First-principles data

Within DFT-r2SCAN, the UPb(1 1 2) surface in I4₁/amd (UPb-terminated, with UPb beneath) is found to have a moment within spheres of topmost atoms (U) of 2.67 μB. Within r2SCAN+rVV10, the (100) surface of BaMnS2 in Cmcm (ending in BaMnS2 over BaMnS2) is found to have a moment within spheres of topmost atoms (Mn) of 3.85 μB. Within r2SCAN+U+rVV10, a (0 0 1) slab of cobalt(II) hydroxide (Co(OH)₂) in C2/m (H-terminated, with O beneath) is found to have a moment within spheres of topmost atoms (Co) of 2.64 μB. The (110) surface of Fe(BF4)F in C2/c (ending in F over BF) was studied in r2SCAN+U, where its moment within spheres of topmost atoms (Fe) equals 3.38 μB. the Ti₄NbBi₄(1 0 0) surface in I4/m (Bi-terminated, with Ti beneath) was studied in DFT-r2SCAN, where its moment within spheres of topmost atoms (Ti) equals 0.33 μB. Within DFT-r2SCAN, the CuMnTeO₆(1 0 0) surface in P4₂nm (terminated by 3 O, with CuMnTe beneath) is found to have a moment within spheres of topmost atoms (Cu) of 0.64 μB and a moment within spheres of topmost atoms (Mn) of 2.35 μB. Within r2SCAN+U+rVV10, the (010) surface of C4H6Mn2O6 in P21/c (ending in O (out of H2O) over 2 H (out of H2O), O, C, Mn, C, HO, HO, C, Mn, C, O, H2O, H2O and O) is found to have a moment within spheres of topmost atoms (Mn) of 3.98 μB. the Na₂Mn₃Cl₈(0001) surface in R3̄m (Na-terminated, with 4 Cl beneath) was studied in r2SCAN+U, where its moment within spheres of topmost atoms (Mn) equals 4.50 μB. the Bi₂FeO₆(1 0 3) surface in P4₂/mnm (O-terminated, with 2 O, Bi₂Fe, 2 O, O and O beneath) was studied in DFT-r2SCAN, where its moment within spheres of topmost atoms (Fe) equals 2.77 μB. Within DFT-r2SCAN, the GaCrNbO₆(1 0 0) surface in P4₂nm (terminated by 3 O, with GaCrNb beneath) is found to have a moment within spheres of topmost atoms (Cr) of 0.84 μB. The (100) surface of MnIr5 in P2/m (ending in half a plane of Mn over Ir) was studied in DFT-r2SCAN, where its moment within spheres of topmost atoms (Mn) equals 4.06 μB. the C₂₂H₂₄CuN₄O₄(0 1 0) surface in P1̄ (terminated by H (out of C₂H), with CH₂, 2 C (out of C₂H) and H beneath) was studied in r2SCAN+rVV10, where its moment within spheres of topmost atoms (Cu) equals 0.65 μB. the Eu₂Ge(0 0 1) surface in Pnma (Eu-terminated, with Ge beneath) was studied in DFT-r2SCAN, where its moment within spheres of topmost atoms (Eu) equals 6.87 μB. the 2H-silver ferrite(101̄0) surface in P6₃/mmc (AgO₂-terminated, with 2 Fe beneath) was studied in r2SCAN+U, where its moment within spheres of topmost atoms (Fe) equals 3.87 μB.